1. YNiRu₂B (space group P4/mmm): r²SCAN zz component of the Y electric-field-gradient tensor in its principal axis system -1.29 ×10²¹ V/m², Y quadrupolar asymmetry parameter η_Q 0.00, zz component of the Ni electric-field-gradient tensor in its principal axis system 1.07 ×10²¹ V/m², Ni quadrupolar asymmetry parameter η_Q 0.00, Ni quadrupolar coupling constant C_Q (absolute value) 4.21 MHz, highest-frequency Ni NQR line 2.10 MHz
2. La₂YCu₆ (space group P6/mmm): r²SCAN zz component of the La electric-field-gradient tensor in its principal axis system 2.02 ×10²¹ V/m², La quadrupolar asymmetry parameter η_Q 0.00, La quadrupolar coupling constant C_Q (absolute value) 10.0 MHz, highest-frequency La NQR line 2.15 MHz, zz component of the Y electric-field-gradient tensor in its principal axis system -2.04 ×10²¹ V/m², Y quadrupolar asymmetry parameter η_Q 0.00
3. CaSc₃Pt₈ (space group R3m): r²SCAN zz component of the Ca electric-field-gradient tensor in its principal axis system 0.06 ×10²¹ V/m², Ca quadrupolar asymmetry parameter η_Q 0.00, Ca quadrupolar coupling constant C_Q (absolute value) 0.059 MHz, highest-frequency Ca NQR line 0.013 MHz
4. Sr₃In₄Bi₄ (space group Immm): r2SCAN+rVV10 zz component of the In electric-field-gradient tensor in its principal axis system 5.50 ×10²¹ V/m², In quadrupolar asymmetry parameter η_Q 0.91, In quadrupolar coupling constant C_Q (absolute value) 103 MHz, highest-frequency In NQR line 15.9 MHz